| Compound | Symmetry | Theory | Volume-normalised absorption cross-section of a small spherical particle in water over 400–700 nm [μm²/μm³] | Volume-normalised absorption cross-section of a small spherical particle in water over 700–1350 nm [μm²/μm³] |
|---|---|---|---|---|
| CaAu2Ga2 intermetallic | I4/mmm | r²SCAN | 27 | 4.1 |
| TiNbIn2 intermetallic | P4/mmm | r²SCAN | 15 | 6.3 |